Computed values

Calculations on ordered BeSn0.5Si0.5Sb2 (space group No. 82) with PET-MAD-S 1.6 (machine-learned potential) yield a volume of 26 Å³/atom. Calculations on BaSrMgSbAs (space group No. 36) with r2SCAN and r2SCAN+rVV10 yield a refractive indices for light polarised (along a) of 2.939, a refractive indices for light polarised (along b) of 2.846 and a refractive indices for light polarised (along c) of 2.913. With r2SCAN+rVV10, we obtain for V2MoTe2Se4 (space group No. 156) a magnetic moment of 0.0 μB/atom. Calculations on Ca3Mg2Cu2Sb4 (space group No. 164) with r2SCAN+rVV10 yield a rms displacement at 298 K (Ca, c) of 0.100 Å, a rms displacement at 298 K (Ca, perpendicular to c) of 0.109 Å, a rms displacement at 298 K (Mg, c) of 0.111 Å, a rms displacement at 298 K (Mg, perpendicular to c) of 0.107 Å, a rms displacement at 298 K (Cu, c) of 0.159 Å and a rms displacement at 298 K (Cu, perpendicular to c) of 0.099 Å. Calculations on CuCd2GaTe4 (space group No. 121) with HSEsol yield a computed least direct gap of 1.34 eV, a computed band gap with spin-orbit coupling of 1.07 eV, a density of 5.97 g/cm³ and an energy above competing phases of 21 meV/atom. With PBEsol, we obtain for AuBi (space group No. 87) a density of states within about 0.2 eV of the Fermi level of 0.416 states/eV per atom. With r2SCAN, we obtain for a (11-20) slab of Fe6Ge2B (space group No. 189) (terminated by Fe over 2 Fe and Ge2B) a work function of 4.4 eV. With r2SCAN, we obtain for Sc2ZnAl2 (space group No. 127) a states at the Fermi level of 0.38 per eV per atom. With r2SCAN, we obtain for NaSr2OsO6 (space group No. 14) a log moment slope with log volume of 0.45 and a hydrostatic bulk modulus of 83.9 GPa. With PBEsol, we obtain for Sc3NiCu2 (space group No. 65) (+1.5% biaxial strain in the (001) plane) a volume of 16 Å³/atom. Calculations on TiNbC2 (space group No. 166) with phonons alone in r2SCAN, at 300 K yield a mean free path of electrons at 300 K in r2SCAN, with any correction for spin-orbit coupling of 5.6 nm and a phonon-limited resistivity at 300 K of 18.84 μΩ cm. With r2SCAN, we obtain for α-Mn-type Hf5Re24 a colour CIELAB (L*) of 82, a colour CIELAB (a*) of 0.00, a colour CIELAB (b*) of 2 and a colour CIELAB (C*) of 2. Calculations on Cu2InAlSe3S (space group P1) with r2SCAN yield a largest Pockels coefficient of 3.70 pm/V, a largest n3r of 85.4 pm/V and a largest n3r over the permittivity along the field of 8.01 pm/V. Calculations on AgCuIn2S2Te2 (space group C2) with MACE-MPA-0 (machine-learned potential) yield a volume of 28 Å³/atom. With LDA, we obtain for TiMo2 (space group No. 67) a volume of 15 Å³/atom. Calculations on Ag3CuS2 (space group I41/a) with r2SCAN yield a shear modulus of 10.1 GPa, a Young's modulus of 28.1 GPa, a Poisson ratio of 0.39, a density of 6.50 g/cm³, a hydrostatic bulk modulus of 37.1 GPa and a universal anisotropy index of 0.78. Experimentally, Ag3CuS2 (jalpaite, I41/amd) has a density of 6.78 g/cm³ (X-ray density).